DFT results

r²SCAN predicts that MoCrIr2 in Pmm2 has a Cr quadrupolar coupling magnitude of 5.37 MHz and a Cr NQR frequency ν<sub>NQR</sub> (highest line) of 2.85 MHz.